Calculated properties

We ran r²SCAN on Al5Rh6Hf [Cmmm, orthorhombic] and found that its Hf 5d contribution to N(E_F) in states per eV per Hf atom is 0.24, its Rh 4d contribution to N(E_F) in states per eV per Rh atom is 0.36 and its Al 3p contribution to N(E_F) in states per eV per Al atom is 0.17. We ran r²SCAN on InPd2Ge [P21/m, monoclinic] and found that its Pd 4d contribution to N(E_F) in states per eV per Pd atom is 0.24, its In 5s contribution to N(E_F) in states per eV per In atom is 0.072, its In 5p contribution to N(E_F) in states per eV per In atom is 0.36, its Ge 4s contribution to N(E_F) in states per eV per Ge atom is 0.061 and its Ge 4p contribution to N(E_F) in states per eV per Ge atom is 0.54. When MnFeNi6 [P4/mmm] is calculated with r²SCAN, the Mn 3d contribution to N(E_F) in states per eV per Mn atom is 0.13, the Fe 3d contribution to N(E_F) in states per eV per Fe atom is 0.13 and the Ni 3d contribution to N(E_F) in states per eV per Ni atom is 0.41. We ran r2SCAN+rVV10 on C12H4CoS12 [P-1] and found that its Co 3d contribution to N(E_F) in states per eV per Co atom is 0.19, its C 2p contribution to N(E_F) in states per eV per C atom is 0.050, its H 1s contribution to N(E_F) in states per eV per H atom is 0.00 and its S 3p contribution to N(E_F) in states per eV per S atom is 0.098. We ran r²SCAN on BiAuNb [I4/mmm, tetragonal] and found that its Nb 4d contribution to N(E_F) in states per eV per Nb atom is 0.89, its Au 5d contribution to N(E_F) in states per eV per Au atom is 0.15, its Bi 6s contribution to N(E_F) in states per eV per Bi atom is 0.053 and its Bi 6p contribution to N(E_F) in states per eV per Bi atom is 0.31. We ran r²SCAN on Au3Pd [Pmmn, orthorhombic] and found that its Pd 4d contribution to N(E_F) in states per eV per Pd atom is 0.30 and its Au 5d contribution to N(E_F) in states per eV per Au atom is 0.088. We ran r2SCAN+rVV10 on AlBa2Sb2 [Ibam, orthorhombic] and found that its Ba 5d contribution to N(E_F) in states per eV per Ba atom is 0.80, its Al 3p contribution to N(E_F) in states per eV per Al atom is 0.14, its Sb 5s contribution to N(E_F) in states per eV per Sb atom is 0.015 and its Sb 5p contribution to N(E_F) in states per eV per Sb atom is 0.22. When Nb2Cr4Si3C3 [C2/c] is calculated with r²SCAN, the Nb 4d contribution to N(E_F) in states per eV per Nb atom is 0.72, the Cr 3d contribution to N(E_F) in states per eV per Cr atom is 1.04, the Si 3p contribution to N(E_F) in states per eV per Si atom is 0.10 and the C 2p contribution to N(E_F) in states per eV per C atom is 0.078. We ran r2SCAN+rVV10 on Ba3GaO [Pm-3m] and found that its Ba 5d contribution to N(E_F) in states per eV per Ba atom is 0.57, its Ga 4s contribution to N(E_F) in states per eV per Ga atom is 0.019, its Ga 4p contribution to N(E_F) in states per eV per Ga atom is 1.52 and its O 2p contribution to N(E_F) in states per eV per O atom is 0.007. We ran r²SCAN on AlCrHf [Amm2, orthorhombic] and found that its Hf 5d contribution to N(E_F) in states per eV per Hf atom is 0.94, its Cr 3d contribution to N(E_F) in states per eV per Cr atom is 0.58 and its Al 3p contribution to N(E_F) in states per eV per Al atom is 0.23. We ran r²SCAN on Ni4Sc3Ge2Si2 [Immm, orthorhombic] and found that its Sc 3d contribution to N(E_F) in states per eV per Sc atom is 0.60, its Ni 3d contribution to N(E_F) in states per eV per Ni atom is 0.61, its Ge 4s contribution to N(E_F) in states per eV per Ge atom is 0.009, its Ge 4p contribution to N(E_F) in states per eV per Ge atom is 0.37 and its Si 3p contribution to N(E_F) in states per eV per Si atom is 0.29. When Zr8O2N3 [C2/m, monoclinic] is calculated with r²SCAN, the Zr 4d contribution to N(E_F) in states per eV per Zr atom is 0.61, the O 2p contribution to N(E_F) in states per eV per O atom is 0.097 and the N 2p contribution to N(E_F) in states per eV per N atom is 0.14. We ran r²SCAN on SrAuSn3 [Cmmm] and found that its Sr 4d contribution to N(E_F) in states per eV per Sr atom is 0.32, its Au 5d contribution to N(E_F) in states per eV per Au atom is 0.074, its Sn 5s contribution to N(E_F) in states per eV per Sn atom is 0.062 and its Sn 5p contribution to N(E_F) in states per eV per Sn atom is 0.28. We ran r²SCAN on MnIrZn2 [I4/mmm] and found that its Mn 3d contribution to N(E_F) in states per eV per Mn atom is 0.26, its Ir 5d contribution to N(E_F) in states per eV per Ir atom is 0.43 and its Zn 3d contribution to N(E_F) in states per eV per Zn atom is 0.009. We ran r²SCAN on ScLa14Ca [P4/mmm, tetragonal] and found that its Ca 3d contribution to N(E_F) in states per eV per Ca atom is 0.36, its La 5d contribution to N(E_F) in states per eV per La atom is 0.96, its La 4f contribution to N(E_F) in states per eV per La atom is 0.11 and its Sc 3d contribution to N(E_F) in states per eV per Sc atom is 1.35. When In3Ba2Ge [Pmm2, orthorhombic] is calculated with r²SCAN, the Ba 5d contribution to N(E_F) in states per eV per Ba atom is 0.57, the In 5s contribution to N(E_F) in states per eV per In atom is 0.015, the In 5p contribution to N(E_F) in states per eV per In atom is 0.31, the Ge 4s contribution to N(E_F) in states per eV per Ge atom is 0.023 and the Ge 4p contribution to N(E_F) in states per eV per Ge atom is 0.19. We ran r²SCAN on Mg6ZnIn5 [P2/m] and found that its Zn 3d contribution to N(E_F) in states per eV per Zn atom is 0.007, its In 5s contribution to N(E_F) in states per eV per In atom is 0.092 and its In 5p contribution to N(E_F) in states per eV per In atom is 0.44. We ran r²SCAN on Ga2AuMg2 [C2/m, monoclinic] and found that its Au 5d contribution to N(E_F) in states per eV per Au atom is 0.068, its Ga 4s contribution to N(E_F) in states per eV per Ga atom is 0.051 and its Ga 4p contribution to N(E_F) in states per eV per Ga atom is 0.47. We ran r2SCAN+rVV10 on Bi2Mg [C2/m, monoclinic] and found that its Bi 6s contribution to N(E_F) in states per eV per Bi atom is 0.024 and its Bi 6p contribution to N(E_F) in states per eV per Bi atom is 0.49. When ZrSc3P3 [P213, cubic] is calculated with r²SCAN, the Sc 3d contribution to N(E_F) in states per eV per Sc atom is 0.93, the Zr 4d contribution to N(E_F) in states per eV per Zr atom is 1.35 and the P 3p contribution to N(E_F) in states per eV per P atom is 0.14. When ZnTi2HfN [P4/mmm, tetragonal] is calculated with r²SCAN, the Hf 5d contribution to N(E_F) in states per eV per Hf atom is 0.62, the Ti 3d contribution to N(E_F) in states per eV per Ti atom is 0.89, the Zn 3d contribution to N(E_F) in states per eV per Zn atom is 0.020 and the N 2p contribution to N(E_F) in states per eV per N atom is 0.035. We ran r²SCAN on ordered TiPdCuGa0.5Al0.5 [P-4m2, tetragonal] and found that its Ti 3d contribution to N(E_F) in states per eV per Ti atom is 1.05, its Pd 4d contribution to N(E_F) in states per eV per Pd atom is 0.17, its Cu 3d contribution to N(E_F) in states per eV per Cu atom is 0.16, its Ga 4s contribution to N(E_F) in states per eV per Ga atom is 0.014, its Ga 4p contribution to N(E_F) in states per eV per Ga atom is 0.21 and its Al 3p contribution to N(E_F) in states per eV per Al atom is 0.26. When Al2Pd4ZrY [P-6m2, hexagonal] is calculated with r²SCAN, the Y 4d contribution to N(E_F) in states per eV per Y atom is 0.72, the Zr 4d contribution to N(E_F) in states per eV per Zr atom is 1.09, the Pd 4d contribution to N(E_F) in states per eV per Pd atom is 0.16 and the Al 3p contribution to N(E_F) in states per eV per Al atom is 0.83. When Cu2DySi2 [I4/mmm, tetragonal] is calculated with r²SCAN, the Dy 5d contribution to N(E_F) in states per eV per Dy atom is 0.38, the Cu 3d contribution to N(E_F) in states per eV per Cu atom is 0.082 and the Si 3p contribution to N(E_F) in states per eV per Si atom is 0.23.